Computed values

formula & space group & method & remark & result \\
\hline
Mn₂VNbO₆ (manganese vanadium niobium oxide) & R3, rhombohedral & MACE-MPA-0 (machine-learned potential) & not the ground state & volume of the conventional unit cell (hexagonal axes, Z = 3) 355.3 Å³ \\
ScRuMoO₆ (scandium ruthenium molybdenum oxide) & Cmm2, orthorhombic & DFT (r2SCAN) & - & volume of the conventional unit cell 404.3 Å³; number of atoms in the cell 36 \\